DFT results

| Formula | Space group | Theory | Result |
|---|---|---|---|
| Li3Ti4Pd2Pt2In3Sn | Cm | r²SCAN+rVV10 | volume of the unit cell (30 atoms) 493.2 Å³ |
| cubic magnesium peroxide | - | rMS-RPBEl | volume of the unit cell 118.4 Å³; number of formula units Z 4 |